{"compound": "amorphous HfO2", "method": "HSE06", "remark": "a learned potential made the glass", "calculated band gap including tail states [eV]": 5.62}
{"compound": "amorphous Si83Ta9Y8 oxide", "method": "HSE06", "remark": "a learned potential made the glass", "calculated band gap including tail states [eV]": 5.539}
{"compound": "melt-quenched amorphous silicon titanium oxynitride (Ti/(Si+Ti) = 0.1, N/(N+O) = 0.06)", "method": "HSE06", "remark": "a learned potential made the glass", "calculated band gap including tail states [eV]": 4.111}
{"compound": "melt-quenched amorphous Si0.54Al0.41La0.05O1.77", "method": "HSE06", "remark": "a learned potential made the glass", "calculated band gap including tail states [eV]": 5.715}